DFT results

- Ga₃Rh₄La₂ (space group Cmce, orthorhombic): DFT-r2SCAN mean Bader atomic volume of lanthanum 20.2 Å^3, mean Bader atomic volume of rhodium 19.8 Å^3, mean Bader atomic volume of gallium 14.6 Å^3
- Sc5AuCu4 (space group P4/mmm), (110) surface, 9.2 Å film: r2SCAN+D3(BJ) work function 3.62 eV
- AgTeSeCl (space group P21/c): r2SCAN+rVV10 calculated band gap 1.40 eV
- Cs2CaZn2SeS3 (space group Cm): DFT-HSE06 formation energy -1.38 eV atom⁻¹
- tetragonal Ta₄N₅(100) on a bcc W(110) substrate, fit 4: r2SCAN+rVV10 work of separation 3.52 J m-2, shortest nearest-neighbour distance across the interface 2.02 Å, contact potential difference -1.58 eV
- CuPt₃Rh (space group P2₁/m, monoclinic): DFT-r2SCAN electric field gradient (EFG) Vzz at rhodium nuclei 1.39 ×10²¹ V/m², EFG asymmetry parameter η at the Rh site 0.94, electric field gradient (EFG) Vzz at copper nuclei 0.79 ×10²¹ V/m², EFG asymmetry parameter η at the Cu site 0.59, modulus of the copper nuclear quadrupole coupling e²Qq/h 4.20 MHz, highest-frequency Cu NQR line 2.22 MHz
- ZnPS3 on GaSe: r2SCAN+rVV10 interlayer binding energy per unit area 13.0 meV/Å², interlayer distance 3.57 Å, interface dipole barrier 0.0347 eV
- Tl₅PS₄F₂ (space group Amm2, orthorhombic): r2SCAN+rVV10 b-axis electron effective mass 0.36 m_0, me*[100] 0.41 m_0, me* along c 0.90 m_0
- amorphous tin-germanium-selenium (12 at.% Sn, 16 at.% Ge and 72 at.% Se): r2SCAN+rVV10 (remark: a learned potential made the glass) mass density (ρ) 4.41 g/cm3
- ZnAuAg₆Ba₂ (space group C2/m, monoclinic): DFT-r2SCAN ρλ product along the least favorable axis 43.2 ×10⁻¹⁶ Ω m²
- Ti2Rh2In (space group P4/mbm): DFT-r2SCAN 5p-projected electron count per In site in the occupied bands 2.4, centre of gravity of the occupied In 5p states with respect to the Fermi energy -3.20 eV
- SnZnK₂Se₄ (space group I-42m, tetragonal): r2SCAN+rVV10 modulus of the zinc nuclear quadrupole coupling e²Qq/h 4.23 MHz, highest-frequency Zn NQR line 1.27 MHz, electric field gradient (EFG) Vzz at tin nuclei -3.65 ×10²¹ V/m², EFG asymmetry parameter η at the Sn site 0.00, electric field gradient (EFG) Vzz at selenium nuclei 28.9 ×10²¹ V/m², EFG asymmetry parameter η at the Se site 0.62